First-principles data

[r2SCAN+rVV10 with HSE06 band edges] orthorhombic Ba₂GaTe₅Y in Cmc2₁, orthorhombic, vacancy on the Te sublattice, site 4a at 0 0.5 0.92, in the growth that favours it most (remark: further charges may be stable): formation energy with the Fermi level at midgap = 1.17 eV
[r²SCAN] α-quartz silica, vacancy–Hf complex (V_O–Hf_Si): E(0/−) - E_VBM = 6.15 eV
[r²SCAN] hexagonal Br₆CsFrMn₂ in P6̄m2, hexagonal (remark: not the ground state): cell volume per atom = 33.8 Å^3/atom
[r2SCAN+rVV10] chalcopyrite cadmium tin arsenide in I4̄2d, tetragonal, at 300 K: a-axis lattice thermal conductivity = 8.1 W m-1 K-1, κL along b = 8.1 W m-1 K-1, lattice thermal conductivity along [001] = 8.0 W m-1 K-1; vs lab value: thermal conductivity 4 W/(m K) (chalcopyrite, 300 K), thermal conductivity 4 W/(m K) (298 K)
[SevenNet-0 (machine-learned potential)] orthorhombic Cl₂FHKV in Pmmm, orthorhombic: bulk modulus B0 = 34 GPa
[r2SCAN+SOC] chalcopyrite cadmium silicon arsenide, hole-type charge carriers: thermoelectric power at 900 K and a carrier density of 1e+18 cm⁻³ = 646 μV K⁻¹, thermoelectric power at 900 K and a carrier density of 1e+19 cm⁻³ = 453 μV K⁻¹, thermoelectric power at 900 K and a carrier density of 1e+20 cm⁻³ = 274 μV K⁻¹, thermoelectric power at 900 K and a carrier density of 1e+21 cm⁻³ = 131 μV K⁻¹
[r²SCAN] orthorhombic B₂VW in Pmc2₁, orthorhombic: ωp = 5.32 eV, rms Fermi velocity ⟨v_F²⟩^(1/2) = 4.81 ×10⁵ m/s, electrical resistivity times electron MFP = 9.44 ×10⁻¹⁶ Ω m², ħω_p,min = 4.82 eV, maximum plasma frequency = 6.05 eV, resistivity scaling figure of merit ρλ for the best axis = 7.70 ×10⁻¹⁶ Ω m²
[r2SCAN shifted to the HSE06 gap] monoclinic N₄OsSr₂ in P2₁/m, monoclinic: direct absorption onset at α = 1 μm⁻¹ = 3.11 eV, computed blueshift of the absorption onset from the bandgap = 0.37 eV, direct absorption onset at α = 10 μm⁻¹ = 3.44 eV, linear absorption coefficient (direct transitions, 589 nm) = 0.00 per μm, ideal solar conversion efficiency of a 0.5 micron thick PV cell without phonon-assisted absorption = 3.3 %
[HSE] beta-tellurium dioxide(001) surface, half a layer of Te termination above half a layer of O, half a layer of O, half a layer of Te and Te, from the bulk band edges: surface electron affinity = 1.93 eV
[r²SCAN] cubic AlMnPtTi in F4̄3m, cubic, at 300 K: third-order force as a percentage of the second-order force for classical thermal displacements = 10, percentage contribution of four-phonon processes to the scattering of heat-carrying phonons = 2, percentage of κ_lat carried by phonon coherences = 0.00
[r²SCAN] Ni21B6Sb2 in Fm-3m: R at λ = 450 nm = 47 %, R at λ = 550 nm = 51 %, R at λ = 633 nm = 57 %, R at λ = 650 nm = 58 %
[r2SCAN+rVV10] non-crystalline Ta₀.₅₁Al₀.₃₁Zr₀.₁₈Ox (remark: a learned potential made the glass): Cahill–Pohl κ_min at room temperature = 0.90 W m-1 K-1, Cahill–Pohl κ_min in the high-temperature limit = 0.99 W m-1 K-1, longitudinal sound velocity = 4.64 km/s, S-wave velocity = 2.57 km/s
[MACE-MPA-0 (machine-learned potential)] orthorhombic MnPtRu₂ in Pmmm, orthorhombic: θD^el = 421.0 K
[LDA] orthorhombic Mg₃Zn₂(100) surface in Immm, orthorhombic, 6.6 Å film (remark: doubtful): electronic DOS in a window of about ±0.2 eV centered on the Fermi energy = 0.436 states/eV per atom
[GGA-PBEsol] rhombohedral O₈PbRb₂Se₂ in R3̄m, rhombohedral: bulk modulus B0 = 39 GPa
[r²SCAN] rhombohedral Al₂Ga₂P₃Sb in R3m, rhombohedral: lowest ω_opt(Γ) (< 0 if imaginary) = 51.52 1/cm
[r2SCAN+rVV10] TaRuNiCu in Pmmm, on the lattice of TaRuPtCu: electronic DOS in a window of about ±0.2 eV centered on the Fermi energy = 0.239 states/eV per atom, maximum site-projected spin moment = 0.000 μ_B
[G0W0 from r2SCAN] monoclinic Ba₂O₈Sn₃ in C2/m, monoclinic, atoms: as cut: computed Eg^QP (G₀W₀) = 4.43 eV
[PET-MAD-S 1.6 (machine-learned potential)] tetragonal AlGeTa₄ in I422, tetragonal: ΔHf = -0.33 eV per atom
[HSE] orthorhombic lanthanum tantalate (LaTaO₄) in Cmc2₁, orthorhombic, H in an interstitial position (remark: The perfect crystal gains by a distortion that a defect or a carrier set off in another calculation, so it is probably unstable at 0 K, and these numbers are for the undistorted form): E(+/−) - E_VBM = 3.91 eV, E_CBM - E(+/−) = 1.06 eV
[BEEF-vdW] Mg2In2O3Te2 in P-3m1: cell volume per atom = 19.5 Å^3/atom
[r2SCAN+rVV10 with HSE06 band edges] film of rhombohedral LiNbO₃(112̄0) on rhombohedral LiTaO₃(112̄0): VBO (LiNbO₃ relative to LiTaO₃) = -0.0767 eV, CBO (LiNbO₃ relative to LiTaO₃) = -0.285 eV
[r2SCAN+rVV10] non-crystalline AlMgZrOx (Al:Mg:Zr = 80:14:6) (remark: a learned potential made the glass): optical dielectric constant = 2.91, relative permittivity εr (static) = 9.36
[r²SCAN] VCo2NiSi5 in Imm2, (100) surface, 3.7 Å film: average nearest-neighbor distance = 2.246 Å, slab thickness between the outermost nuclei = 3.382 Å, shortest interatomic distance = 2.177 Å